Calculated properties

With r2SCAN, harmonic, we obtain for CaZrAs2 (R-3m) an ω_upper/ω_lower of the lowest phonon gap (r2SCAN, 1 if none) of 1, a zero-point vibrational energy (ZPVE) from the r2SCAN meta-GGA of 30.0 meV/atom and a phonon entropy at 298 K calculated with r2SCAN of 132.0 J/(mol K).
Calculations on layered LiTiO2 (R-3m) with r2SCAN, harmonic yield an ω_upper/ω_lower of the lowest phonon gap (r2SCAN, 1 if none) of 1, a zero-point vibrational energy (ZPVE) from the r2SCAN meta-GGA of 64.5 meV/atom, a phonon entropy at 298 K calculated with r2SCAN of 69.2 J/(mol K) and a harmonic vibrational heat capacity per unit volume at 298 K calculated with r2SCAN of 3.56 MJ/(m³·K).
Calculations on B27 titanium monosilicide (TiSi) with r2SCAN, harmonic yield an ω_upper/ω_lower of the lowest phonon gap (r2SCAN, 1 if none) of 1.05, a zero-point vibrational energy (ZPVE) from the r2SCAN meta-GGA of 55.3 meV/atom and a phonon entropy at 298 K calculated with r2SCAN of 39.4 J/(mol K). In experiments on TiSi (Pnma), the standard entropy is 49 J/(mol K) (orthorhombic, 298 K).
With r2SCAN, harmonic, we obtain for tetragonal CaScMg7Sn (P4/mmm, No. 123) an ω_upper/ω_lower of the lowest phonon gap (r2SCAN, 1 if none) of 1, a zero-point vibrational energy (ZPVE) from the r2SCAN meta-GGA of 29.9 meV/atom and a phonon entropy at 298 K calculated with r2SCAN of 339 J/(mol K).
With r2SCAN, harmonic, we obtain for orthorhombic Y2SiO4Te (Pbcm, No. 57) an ω_upper/ω_lower of the lowest phonon gap (r2SCAN, 1 if none) of 1.08, a zero-point vibrational energy (ZPVE) from the r2SCAN meta-GGA of 66.9 meV/atom and a phonon entropy at 298 K calculated with r2SCAN of 176.0 J/(mol K).
Calculations on rhombohedral CoMnN2 (R3m, No. 160) with r2SCAN, harmonic yield an ω_upper/ω_lower of the lowest phonon gap (r2SCAN, 1 if none) of 1.14, a zero-point vibrational energy (ZPVE) from the r2SCAN meta-GGA of 67.0 meV/atom and a phonon entropy at 298 K calculated with r2SCAN of 76.4 J/(mol K).
With r2SCAN, harmonic, we obtain for rhombohedral SrBeBiH (R-3m, No. 166) an ω_upper/ω_lower of the lowest phonon gap (r2SCAN, 1 if none) of 2.37, a zero-point vibrational energy (ZPVE) from the r2SCAN meta-GGA of 78.1 meV/atom and a phonon entropy at 298 K calculated with r2SCAN of 109.2 J/(mol K).
Calculations on orthorhombic Na2CdTe2 (Ibam, No. 72) with r2SCAN+rVV10, harmonic yield an ω_upper/ω_lower of the lowest phonon gap (r2SCAN, 1 if none) of 1, a zero-point vibrational energy (ZPVE) from the r2SCAN meta-GGA of 18.9 meV/atom and a phonon entropy at 298 K calculated with r2SCAN of 232.5 J/(mol K).
With r2SCAN+rVV10, harmonic, we obtain for rhombohedral In3Se2 (R-3m, No. 166) an ω_upper/ω_lower of the lowest phonon gap (r2SCAN, 1 if none) of 1, a zero-point vibrational energy (ZPVE) from the r2SCAN meta-GGA of 17.1 meV/atom and a phonon entropy at 298 K calculated with r2SCAN of 238.0 J/(mol K).
Calculations on cubic AcNi2 (Fd-3m, No. 227) with r2SCAN, harmonic yield an ω_upper/ω_lower of the lowest phonon gap (r2SCAN, 1 if none) of 1, a zero-point vibrational energy (ZPVE) from the r2SCAN meta-GGA of 21.5 meV/atom and a phonon entropy at 298 K calculated with r2SCAN of 127.5 J/(mol K).
Calculations on orthorhombic ScCu4Al (Cmmm, No. 65) (element: Sc) with r2SCAN, harmonic yield an ω_upper/ω_lower of the lowest phonon gap (r2SCAN, 1 if none) of 1.03, a zero-point vibrational energy (ZPVE) from the r2SCAN meta-GGA of 34.1 meV/atom, a phonon entropy at 298 K calculated with r2SCAN of 189.6 J/(mol K), a scandium phonon band centre ω_av (r2SCAN) of 155 cm⁻¹, a scandium mean force constant ⟨F⟩ calculated with r2SCAN of 70 N/m and a one-dimensional root-mean-square displacement of scandium at 0 K from r2SCAN of 0.0524 Å.
With r2SCAN, harmonic, we obtain for alpha-magnesium silver antimonide (MgAgSb) an ω_upper/ω_lower of the lowest phonon gap (r2SCAN, 1 if none) of 1.09, a zero-point vibrational energy (ZPVE) from the r2SCAN meta-GGA of 22.6 meV/atom and a phonon entropy at 298 K calculated with r2SCAN of 126.3 J/(mol K).
Calculations on rhombohedral Zr3NbC4 (R-3m, No. 166) with r2SCAN, harmonic yield an ω_upper/ω_lower of the lowest phonon gap (r2SCAN, 1 if none) of 1.36, a zero-point vibrational energy (ZPVE) from the r2SCAN meta-GGA of 69.7 meV/atom and a phonon entropy at 298 K calculated with r2SCAN of 136.0 J/(mol K).
With r2SCAN, harmonic, we obtain for tetragonal bismuthyl fluoride (BiOF) (I-4, No. 82) an ω_upper/ω_lower of the lowest phonon gap (r2SCAN, 1 if none) of 1, a zero-point vibrational energy (ZPVE) from the r2SCAN meta-GGA of 43.0 meV/atom and a phonon entropy at 298 K calculated with r2SCAN of 94.2 J/(mol K).
Calculations on cubic VW (Pm-3m, No. 221) with r2SCAN, harmonic yield an ω_upper/ω_lower of the lowest phonon gap (r2SCAN, 1 if none) of 1.05, a zero-point vibrational energy (ZPVE) from the r2SCAN meta-GGA of 38.2 meV/atom and a phonon entropy at 298 K calculated with r2SCAN of 57.2 J/(mol K).
Calculations on orthorhombic Y3BiO7 (Cmcm, No. 63) with r2SCAN, harmonic yield an ω_upper/ω_lower of the lowest phonon gap (r2SCAN, 1 if none) of 1, a zero-point vibrational energy (ZPVE) from the r2SCAN meta-GGA of 59.1 meV/atom and a phonon entropy at 298 K calculated with r2SCAN of 236 J/(mol K).